compound	symmetry	system	functional	calculated gap at face [eV]
Bi2TeO6(001) slab	Cmce	terminated by half a plane of O, with O beneath	DFT (r2SCAN)	1.82
calcium tin oxide Ca2SnO4	Pbam	(010) slab, O-terminated, with Ca beneath	DFT (r2SCAN)	3.39
magnesium tantalum nitride Mg2TaN3	C2/m	(111) slab, MgTaN2-terminated, with N beneath	DFT (r2SCAN)	1.54